ScPtCuSn [F$\bar{4}$3m, cubic]
functional: DFT (r2SCAN)
k at 589 nm: 3.511
n(193 nm): 1.539
k at 193 nm: 2.414